DFT results

r2SCAN predicts that AlRh4Mg3Y16 [#160] has a mean Bader atomic volume of yttrium of 22.8 Å³, a mean Bader atomic volume of magnesium of 28.0 Å³, a mean Bader atomic volume of rhodium of 36.4 Å³ and a mean Bader atomic volume of aluminum of 48.3 Å³.
r2SCAN predicts that CuPtRuTi [#47] has a mean Bader atomic volume of titanium of 8.9 Å³, a mean Bader atomic volume of ruthenium of 16.4 Å³, a mean Bader atomic volume of platinum of 18.8 Å³ and a mean Bader atomic volume of copper of 11.2 Å³.
r²SCAN+rVV10 predicts that C9H10O4 [P1] has a mean Bader atomic volume of carbon of 9.1 Å³, a mean Bader atomic volume of hydrogen of 5.3 Å³ and a mean Bader atomic volume of oxygen of 15.5 Å³.
r²SCAN+rVV10 gives TaBrCl4 [P-1] a mean Bader atomic volume of tantalum of 11.3 Å³, a mean Bader atomic volume of bromine of 31.6 Å³ and a mean Bader atomic volume of chlorine of 29.9 Å³.
r2SCAN gives Ga2Zn2Ca [#139] a mean Bader atomic volume of calcium of 14.4 Å³, a mean Bader atomic volume of zinc of 19.6 Å³ and a mean Bader atomic volume of gallium of 20.2 Å³.
r²SCAN+U predicts that PuTlK2Cl6 [#14] has a mean Bader atomic volume of potassium of 22.5 Å³, a mean Bader atomic volume of thallium of 32.9 Å³, a mean Bader atomic volume of plutonium of 20.4 Å³ and a mean Bader atomic volume of chlorine of 36.7 Å³.
r2SCAN gives Cu4AgAu7 [P-1] a mean Bader atomic volume of copper of 11.6 Å³, a mean Bader atomic volume of silver of 14.9 Å³ and a mean Bader atomic volume of gold of 18.1 Å³.
r2SCAN predicts that Sr2MgZn4Ge3 [P-4m2] has a mean Bader atomic volume of strontium of 19.1 Å³, a mean Bader atomic volume of magnesium of 7.7 Å³, a mean Bader atomic volume of zinc of 20.1 Å³ and a mean Bader atomic volume of germanium of 26.5 Å³.
r2SCAN predicts that TlLi2Sb [#225] has a mean Bader atomic volume of lithium of 4.0 Å³, a mean Bader atomic volume of thallium of 32.9 Å³ and a mean Bader atomic volume of antimony of 46.5 Å³.
r2SCAN gives Zn4AuMg [#216] a mean Bader atomic volume of magnesium of 6.1 Å³, a mean Bader atomic volume of gold of 24.9 Å³ and a mean Bader atomic volume of zinc of 15.1 Å³.
r²SCAN+rVV10 gives NbTeSe2 [#10] a mean Bader atomic volume of niobium of 13.3 Å³, a mean Bader atomic volume of tellurium of 36.7 Å³ and a mean Bader atomic volume of selenium of 26.4 Å³.
r2SCAN gives ordered Zr0.5Ti0.5Au2 [#123] a mean Bader atomic volume of zirconium of 13.2 Å³, a mean Bader atomic volume of titanium of 10.4 Å³ and a mean Bader atomic volume of gold of 20.9 Å³.
r2SCAN gives LaY6In [P4/mmm] a mean Bader atomic volume of lanthanum of 38.1 Å³, a mean Bader atomic volume of yttrium of 28.0 Å³ and a mean Bader atomic volume of indium of 46.3 Å³.
r2SCAN gives Sr2ZnGa4Al3 [P-4m2] a mean Bader atomic volume of strontium of 19.2 Å³, a mean Bader atomic volume of zinc of 19.0 Å³, a mean Bader atomic volume of gallium of 27.4 Å³ and a mean Bader atomic volume of aluminum of 14.1 Å³.
r2SCAN gives La3Pd4Zn2 [C2/m] a mean Bader atomic volume of lanthanum of 23.2 Å³, a mean Bader atomic volume of palladium of 23.4 Å³ and a mean Bader atomic volume of zinc of 17.7 Å³.
r2SCAN predicts that ordered Sc2Mg0.5Zn2.5 [#123] has a mean Bader atomic volume of scandium of 12.3 Å³, a mean Bader atomic volume of magnesium of 6.6 Å³ and a mean Bader atomic volume of zinc of 25.4 Å³.